Computed values

[r²SCAN] tetragonal Ni3Pt4Zn in #139: formation energy per atom = -0.25 eV per atom